Computed values

Task: estimate the DFT-PBEsol result for monoclinic Cd3Mg3S2Te4 in No. 6.
Answer: unit cell volume (12 atoms) 361.5 Å³

Task: estimate the DFT-PBE result for α-quartz silicon(IV) oxide.
Answer: cell volume (9 atoms) 120.6 Å³

Task: estimate the TPSS result for tetragonal cobalt monoboride (CoB) in No. 141.
Answer: volume of the conventional unit cell 122.6 Å³ and number of formula units Z 8

Task: estimate the DFT (LDA) result for orthorhombic Br2ClCs4F4I in No. 38.
Answer: unit cell volume 675.1 Å³ and number of formula units Z 2

Q: What does DFT (r2SCAN) give for cubic Au3Lu4NiPb4 in No. 215?
A: The unit cell volume is 291.1 Å³ and the number of atoms in the cell is 12.

Q: What does PET-OMat-S (machine-learned potential) give for tetragonal BiInLaRh2 in No. 107?
A: The conventional cell volume is 235.8 Å³ and the number of formula units Z is 2.

Task: estimate the r2SCAN+rVV10 result for rhombohedral GaSb3SnZn in No. 160.
Answer: volume of the conventional unit cell (hexagonal axes, 18 atoms) 510.8 Å³

Task: estimate the hybrid DFT (HSE06) result for cubic Lu2O4Zn in No. 227.
Answer: unit cell volume (Z = 8) 760.5 Å³ and volume per atom 13.58 Å³